r2SCAN+rVV10 run on C24H42As2Br2Pd in P-1 finished: E_above_hull = 127 meV/atom, atomization energy per atom = 4.27 eV atom⁻¹, crystal density = 1.86 g/cm^3